Calculated properties

Within r2SCAN+rVV10, bilayer Nb3WSe8 is found to have a normal stiffness of 76.9 GPa/nm, a shear stiffness of 19.4 GPa/nm and a gap between the layers' outermost nuclei of 3.07 Å.